formula, space group, method, resistivity–mean free path product along the worst axis [×10⁻¹⁶ Ω m²]
Ca3MgGa2, P4/mmm, r2SCAN, 16.5
AgZnGa, #12, r2SCAN, 11.6